Calculations on BaAg2SnSeS3 in P1 with r²SCAN+rVV10 shifted to the HSE06 gap yield a refractive index at long wavelengths of 2.51, an electronic permittivity of 6.29, a refractive index at 589 nm of 2.73, a birefringence at long wavelengths of 0.170, a birefringence at 589 nm of 0.244 and an onset of direct absorption at 1 per μm of 2.52 eV.
Calculations on trigonal Sn5Te7 in P-3m1, #164 with r²SCAN+rVV10 yield a mean Bader basin volume (Sn) of 23.7 Å³ and a mean Bader basin volume (Te) of 37.4 Å³.
Calculations on Ti2CBi in Pmmn with r²SCAN+rVV10 yield a states at Fermi level with spin-orbit coupling of 0.37 per eV per atom.
With DFT (r2SCAN), we obtain for calcite (CaCO3) (at 300 K) an isochoric heat capacity of 2.15 MJ/(m³ K) and a cubic forces at classical thermal displacements percent of harmonic of 14.
Calculations on amorphous As15Ge12Se63Te10 with r²SCAN+rVV10 (remark: a learned potential made the glass) yield a harmonic heat capacity (500 K) of 0.297 J/(g K) and a harmonic heat capacity (600 K) of 0.299 J/(g K).
With DFT (r2SCAN), we obtain for Zr4InN2 in Cmcm a shear modulus of 91.6 GPa, a Young's modulus of 232 GPa, a Poisson ratio of 0.26, a density of 7.27 g/cm³, a hydrostatic bulk modulus of 163 GPa and a universal anisotropy index of 0.26.
With DFT (r2SCAN), we obtain for orthorhombic Hf3C in Immm, #71 a density of states within about 0.4 eV of the Fermi level of 0.693 states/eV per atom and a highest zone-centre vibration of the computed cell of 601.1 cm⁻¹.
With DFT (r2SCAN), we obtain for ScNi3Si2 in P6/mmm a field gradient Vzz (Sc) of 0.83 ×10²¹ V/m², a field gradient's asymmetry (Sc) of 0.00, a quadrupole coupling size (Sc) of 4.43 MHz, a highest NQR line (Sc) of 0.950 MHz, a field gradient Vzz (Ni) of -1.00 ×10²¹ V/m² and a field gradient's asymmetry (Ni) of 0.78.
Calculations on Sc2Hf2N3 in C2/m with DFT (r2SCAN) yield an elastic constant (C44) of 141 GPa, an elastic constant (C55) of 116 GPa, an elastic constant (C66) of 104 GPa, an elastic constant (C15) of 49.8 GPa, an elastic constant (C25) of -6.8 GPa and an elastic constant (C35) of 8.5 GPa.
Calculations on the bismuth diselenide (100) (C2/m)/chromium disilicide (10-10) (P6_222) interface with r²SCAN+rVV10 yield a shortest distance across of 2.38 Å.
Calculations on trigonal Ca2In6Sn in P-3m1, #164 with DFT (r2SCAN) yield a mean Bader charge (Ca) of 1.38 e, a mean Bader charge (In) of -0.39 e and a mean Bader charge (Sn) of -0.41 e.
Calculations on K2BiNbO6 in Fm-3m with G₀W₀@r²SCAN, with spin-orbit coupling where it matters, at 300 K yield a density-of-states mass of the electrons by G0W0 of 0.55 mₑ.